YKTe2 (space group R-3m) / r2SCAN+rVV10 / n(K 3p) per atom summed over filled states: 6.0 / band center ε_3p − E_VBM of occupied K states: -13.78 eV / n(Y 4d) per atom summed over filled states: 1.8 / n(Te 5s) per atom summed over filled states: 1.7 / band center ε_5s − E_VBM of occupied Te states: -10.13 eV / n(Te 5p) per atom summed over filled states: 4.9